Computed values

According to vdW-DF2, CaMnO3 (space group Cmcm) (remark: other calculations of this phase find no net moment) has a total magnetic moment of 3.0 μB per formula unit.

According to r2SCAN, Fe2La2Ge2C (space group C2/m) has a total magnetic moment of 0.00 μB per formula unit.

According to r2SCAN, Al2KGe (space group P4/nmm) has a total magnetic moment of 0.00 μB per formula unit.

At the r2SCAN level, LiCa2GdS4 (space group I4/mmm) shows a total magnetic moment of 0.00 μB per formula unit.

According to r²SCAN+rVV10, scandium antimonide (space group P63/mmc) has a total magnetic moment of 0.00 μB per formula unit.

At the r2SCAN level, Zr2HfC (space group Fddd) shows a total magnetic moment of 0.00 μB per formula unit.

According to SCAN, Rb3ReH6 (space group Fm-3m) (remark: another spin order may be lower) has a total magnetic moment of 2.0 μB per formula unit.

According to TM, IrLi5O4 (space group C2/m) (remark: other calculations of this phase find no net moment) has a total magnetic moment of 2.0 μB per formula unit.

According to LDA, gamma-Ni31Si12 has a total magnetic moment of 0.00 μB per formula unit.

According to r²SCAN+rVV10, Hf5Tl4O12 (space group P-3) has a total magnetic moment of 0.00 μB per formula unit.

At the PBE level, GaVCGe (space group P3m1) (remark: another spin order may be lower) shows a total magnetic moment of 0.53 μB per formula unit.

At the r²SCAN+U level, Ti2MgO4 (space group Cc) (remark: the magnetic order is undecided) shows a total magnetic moment of 2.00 μB per formula unit.